Simulation summary

TaHf$_{2}$Mg$_{3}$N$_{6}$ (C2/m, monoclinic) by PET-MAD-S 1.6 (machine-learned potential) → conventional cell volume (Z = 2) 262.0 Å³
CrBr3 (R-3) by HSEsol → unit cell volume (hexagonal axes, Z = 6) 662.6 Å³